With r²SCAN, we obtain for the (101) chalcopyrite In0.5Ga0.5P surface (top layer half a plane of P, then In) an outward displacement of the outermost P atoms relative to the slab centre of -0.35 Å. With r²SCAN, we obtain for CsNa3P4O12·4H2O (Imm2, #44) a splitting of the top two valence bands of 0.07 eV. Calculations on the (102) intermetallic Mn2NiBe surface (P4/nmm, #129) with r²SCAN yield a surface energy σ of 2.09 J m-2. Calculations on a native P interstitial in hexagonal lithium phosphide (Δμ at the growth limit of lowest defect ΔH_f) with r2SCAN with HSE06 band edges (remark: further charges may be stable) yield a formation energy with the Fermi level at midgap of 1.98 eV.